DFT results

| Compound | Symmetry | Theory | Result |
|---|---|---|---|
| Mg32Si15C | Im-3m | r²SCANh | cell volume V (Z = 2) 1981 Å³; volume per atom 20.64 Å³ |
| SrAg3Ga2 | P6/mmm | AM05 | cell volume V (Z = 1) 122.2 Å³ |
| Zn3V2O8 | Cmce | N12 | cell volume V (Z = 4) 573.9 Å³ |
| Al2Ga3N4As | R3m | DFT-PBEsol | cell volume V (hexagonal axes, 30 atoms) 398.7 Å³ |
| ordered Ca2Pd2Mg0.5Zn0.5 | C2/m | DFT-PBEsol | cell volume V (20 atoms) 427.1 Å³ |
| YAlPAs | R3m | PET-OMat-S (machine-learned potential) | cell volume V (hexagonal axes, 12 atoms) 321.8 Å³; volume per atom 26.82 Å³ |
| C8H26In2N4 | P-1 | r²SCAN+D3(BJ) | cell volume V (Z = 1) 355.4 Å³; volume per atom 8.884 Å³ |
| Al3Ga2InScN7 | Cm | MACE-MPA-0 (machine-learned potential) | cell volume V (28 atoms) 339.3 Å³; volume per atom 12.12 Å³ |
| BiCdO2Cl | Cmcm | r²SCAN+rVV10 | cell volume V 354.0 Å³; number of atoms in the cell 20 |
| GeSi3O8 | Cmmm | r²SCAN-L | cell volume V 197.3 Å³; number of formula units Z 2; volume per atom 8.220 Å³ |
| LuSBr | Pmmn | rev-vdW-DF2 | cell volume V (Z = 2) 164.8 Å³ |
| UOs2 intermetallic | P63/mmc | DFT-PBEsol | cell volume V (12 atoms) 204.5 Å³; volume per atom 17.05 Å³ |
| Zr2N2Se | C2/m | DFT-r2SCAN | cell volume V (10 atoms) 153.5 Å³; volume per atom 15.35 Å³ |
| indium aluminum antimonide (InAl3Sb4) | R3m | DFT-PBEsol | cell volume V (hexagonal axes) 734.3 Å³; number of formula units Z 3 |
| Hg5S4Se | R3m | PW91 | cell volume V (hexagonal axes) 804.3 Å³; number of formula units Z 3 |
| Sr2MnOF6 | Cc | PBE+U | cell volume V 545.6 Å³; number of atoms in the cell 40; volume per atom 13.64 Å³ |
| RbVOI4 | C2/m | r²SCAN+D3(BJ) | cell volume V 457.3 Å³; number of atoms in the cell 14 |
| Zr2SSe3 | P3m1 | PBE+D3(BJ) | cell volume V 142.4 Å³; number of formula units Z 1; volume per atom 23.73 Å³ |
| Al4PAs3 | Amm2 | r²SCAN+D4 | cell volume V 352.5 Å³; number of formula units Z 2 |
| chalcopyrite SnBeAs2 | - | vdW-DF2 | cell volume V (Z = 4) 392.2 Å³ |
| niobium monophosphide | Fdd2 | DFT-r2SCAN | cell volume V (Z = 8) 255.4 Å³; volume per atom 15.96 Å³ |
| sodium palladium hydride (Na2PdH2) | I4/mmm | DFT-r2SCAN | cell volume V (Z = 2) 141.1 Å³ |
| copper manganese oxide (CuMn2O5) | P-1 | r²SCAN+U | cell volume V 160.8 Å³; number of formula units Z 2 |
| TeSe3 | P3121 | r²SCAN+rVV10 | cell volume V (Z = 3) 345.0 Å³; volume per atom 28.75 Å³ |